Simulation summary

crystal, space group, theory, lowest photon energy with direct absorption coefficient α_dir ≥ 1 μm⁻¹ [eV], calculated absorption threshold measured from the band-gap energy [eV], lowest photon energy with direct absorption coefficient α_dir ≥ 10 μm⁻¹ [eV], direct absorption coefficient at 589 nm [per μm], photovoltaic efficiency limit of a 0.5 μm film from direct optical transitions [%]
kingite (Al3(PO4)2F3·7H2O), -, r²SCAN+rVV10 shifted to the HSE06 gap, 8.37, 1.09, 9.18, 0.00, 0.0
rhombohedral Cs3Lu2Cl9, R-3c, r²SCAN+rVV10 shifted to the HSE06 gap, 6.65, 0.14, 6.74, 0.00, 0.0
monoclinic La15GdO24, C2, r²SCAN shifted to the HSE06 gap, 5.25, 0.29, 5.69, 0.00, 0.0
tetragonal CaAgBiF6, P42nm, r²SCAN shifted to the HSE06 gap, 5.26, 0.12, 6.30, 0.00, 0.0